Simulation summary

Task: estimate the r²SCAN+rVV10 shifted to the HSE06 gap result for Cu(NH3)5F2·NH3 in P21.
Answer: b-axis refractive index at 589 nm 1.53, RI at 589 nm (vibration direction 27° from a) 1.53 and principal refractive index at 589 nm (axis inclined 48° to c) 1.54

Task: estimate the r²SCAN shifted to the HSE06 gap result for Ba2SeO5 in I4mm.
Answer: real part of the refractive index at 589 nm with the electric field perpendicular to c 1.84 and RI at 589 nm (along c) 1.78

Q: What does r²SCAN+U shifted to the HSE06 gap give for W3MnLi4O12 in P2?
A: The b-axis refractive index at 589 nm is 2.12, the RI at 589 nm (vibration direction 11° from a) is 2.14 and the principal refractive index at 589 nm (axis inclined 12° to c) is 2.23.

Task: estimate the r²SCAN shifted to the HSE06 gap result for Y3OsO7 in C2221.
Answer: refractive index for 589 nm light polarised parallel to the a-axis 2.26, b-axis refractive index at 589 nm 2.25 and RI at 589 nm (along c) 2.30

Q: What does r²SCAN+rVV10 shifted to the HSE06 gap give for C4H16N2O10 in P-1?
A: The RI at 589 nm (vibration direction 24° from a) is 1.50, the 589 nm refractive index along an indicatrix axis inclined at 15° to b is 1.55 and the principal refractive index at 589 nm (axis inclined 42° to c) is 1.64.

Task: estimate the r²SCAN+rVV10 shifted to the HSE06 gap result for Al2AmTe4 in P4/nbm.
Answer: real part of the refractive index at 589 nm with the electric field perpendicular to c 3.03 and RI at 589 nm (along c) 3.20

Q: What does r²SCAN+rVV10 shifted to the HSE06 gap give for beta-indium monoselenide?
A: The real part of the refractive index at 589 nm with the electric field perpendicular to c is 2.95 and the RI at 589 nm (along c) is 3.05.

Q: What does r²SCAN+rVV10 shifted to the HSE06 gap give for C5H5BO4 in P21/c?
A: The RI at 589 nm (vibration direction 26° from a) is 1.51, the b-axis refractive index at 589 nm is 1.91 and the principal refractive index at 589 nm (axis inclined 32° to c) is 1.95.

Task: estimate the r²SCAN+rVV10 shifted to the HSE06 gap result for Bi2AgCs5 in R-3m.
Answer: real part of the refractive index at 589 nm with the electric field perpendicular to c 3.37 and RI at 589 nm (along c) 4.81

Task: estimate the r²SCAN shifted to the HSE06 gap result for Na3NpO4(OH)2·2H2O in P21/c.
Answer: RI at 589 nm (vibration direction 24° from a) 1.63, b-axis refractive index at 589 nm 1.77 and principal refractive index at 589 nm (axis inclined 47° to c) 1.81

Q: What does r²SCAN+rVV10 shifted to the HSE06 gap give for TlHgIF2 in P21/m?
A: The b-axis refractive index at 589 nm is 2.15, the RI at 589 nm (vibration direction 42° from a) is 2.22 and the principal refractive index at 589 nm (axis inclined 30° to c) is 2.51.

Task: estimate the r²SCAN+rVV10 shifted to the HSE06 gap result for C10H10BCl2F4Mo in Pmmn.
Answer: refractive index for 589 nm light polarised parallel to the a-axis 1.81, b-axis refractive index at 589 nm 1.92 and RI at 589 nm (along c) 1.86

Q: What does r²SCAN shifted to the HSE06 gap give for U2Na2SiO8F2 in I41/amd?
A: The real part of the refractive index at 589 nm with the electric field perpendicular to c is 1.80 and the RI at 589 nm (along c) is 1.69.

Task: estimate the r²SCAN shifted to the HSE06 gap result for WAl2Sr3O9 in P-3m1.
Answer: real part of the refractive index at 589 nm with the electric field perpendicular to c 2.09 and RI at 589 nm (along c) 2.10

Q: What does r²SCAN shifted to the HSE06 gap give for AgLi2F6 in P42/mnm?
A: The real part of the refractive index at 589 nm with the electric field perpendicular to c is 2.63 and the RI at 589 nm (along c) is 2.11.

Q: What does r²SCAN+U shifted to the HSE06 gap give for Li3FeVP2O10H2 in P1?
A: The 589 nm refractive index along an indicatrix axis inclined at 37° to b is 1.71, the RI at 589 nm (vibration direction 36° from a) is 1.74 and the principal refractive index at 589 nm (axis inclined 14° to c) is 1.81.

Task: estimate the r²SCAN shifted to the HSE06 gap + SOC result for InBiCl4 in C2/c.
Answer: index of refraction at 589 nm for light polarized perpendicular to the ab-plane 2.16, b-axis refractive index at 589 nm 2.22 and refractive index for 589 nm light polarised parallel to the a-axis 2.35

Q: What does r²SCAN shifted to the HSE06 gap give for NaCuSe in P4/nmm?
A: The real part of the refractive index at 589 nm with the electric field perpendicular to c is 2.68 and the RI at 589 nm (along c) is 2.86.

Task: estimate the r²SCAN+rVV10 shifted to the HSE06 gap result for RbTl2PaCl8 in P2/m.
Answer: RI at 589 nm (vibration direction 11° from a) 1.86, principal refractive index at 589 nm (axis inclined 27° to c) 1.94 and b-axis refractive index at 589 nm 1.96

Task: estimate the r²SCAN+rVV10 shifted to the HSE06 gap result for Rb3La2PrTe6 in C2/m.
Answer: index of refraction at 589 nm for light polarized perpendicular to the ab-plane 2.54, b-axis refractive index at 589 nm 2.81 and refractive index for 589 nm light polarised parallel to the a-axis 2.81

Task: estimate the r²SCAN shifted to the HSE06 gap result for MgAm2B2O6 in C2/m.
Answer: principal refractive index at 589 nm (axis inclined 8° to c) 2.37, b-axis refractive index at 589 nm 2.47 and n (λ = 589 nm, E nearly ⊥ bc) 2.75

Task: estimate the r²SCAN+rVV10 shifted to the HSE06 gap result for C10H10BrO5P in P-1.
Answer: 589 nm refractive index along an indicatrix axis inclined at 42° to b 1.56, RI at 589 nm (vibration direction 40° from a) 1.83 and principal refractive index at 589 nm (axis inclined 44° to c) 2.35

Q: What does r²SCAN+U shifted to the HSE06 gap give for UTl2RbCl6 in R3?
A: The real part of the refractive index at 589 nm with the electric field perpendicular to c is 1.82 and the RI at 589 nm (along c) is 1.81.

Q: What does r²SCAN+rVV10 shifted to the HSE06 gap give for HgRuBr6 in C2/m?
A: The principal refractive index at 589 nm (axis inclined 44° to c) is 2.36, the 589 nm refractive index along an indicatrix axis inclined at 31° to b is 2.52 and the RI at 589 nm (vibration direction 53° from a) is 2.70.

Task: estimate the r²SCAN shifted to the HSE06 gap result for rubidium hexafluorohafnate in P42/mnm.
Answer: real part of the refractive index at 589 nm with the electric field perpendicular to c 1.39 and RI at 589 nm (along c) 1.40

Q: What does r²SCAN+rVV10 shifted to the HSE06 gap give for alpha-tetraphosphorus trisulfide diiodide?
A: The principal refractive index at 589 nm (axis inclined 27° to c) is 2.43, the 589 nm refractive index along an indicatrix axis inclined at 19° to b is 2.60 and the RI at 589 nm (vibration direction 32° from a) is 2.66.

Q: What does r²SCAN+rVV10 shifted to the HSE06 gap give for K2NaNbSe4 in I-42m?
A: The real part of the refractive index at 589 nm with the electric field perpendicular to c is 2.61 and the RI at 589 nm (along c) is 2.59.

Task: estimate the r²SCAN shifted to the HSE06 gap result for RuBa2OF6 in Cc (remark: The value of electronic_permittivity lies beyond what a crystal can have, so it's doubtful).
Answer: RI at 589 nm (along c) 0.09, index of refraction for 589 nm light polarized perpendicular to the bc-plane 1.71 and b-axis refractive index at 589 nm 1.72

Task: estimate the r²SCAN shifted to the HSE06 gap result for Na2UTiSe4 in P2/m.
Answer: b-axis refractive index at 589 nm 2.46, RI at 589 nm (vibration direction 15° from a) 2.04 and principal refractive index at 589 nm (axis inclined 33° to c) 2.47

Q: What does r²SCAN shifted to the HSE06 gap give for rubidium niobate in P4mm?
A: The real part of the refractive index at 589 nm with the electric field perpendicular to c is 2.05 and the RI at 589 nm (along c) is 1.95.

Q: What does r²SCAN shifted to the HSE06 gap give for SnZn2Rb4Ge in Amm2?
A: The refractive index for 589 nm light polarised parallel to the a-axis is 3.98, the b-axis refractive index at 589 nm is 3.61 and the RI at 589 nm (along c) is 5.09.

Q: What does r²SCAN shifted to the HSE06 gap give for RbCm(SO4)2 in P2/c?
A: The principal refractive index at 589 nm (axis inclined 24° to c) is 1.59, the b-axis refractive index at 589 nm is 1.62 and the RI at 589 nm (vibration direction 19° from a) is 1.62.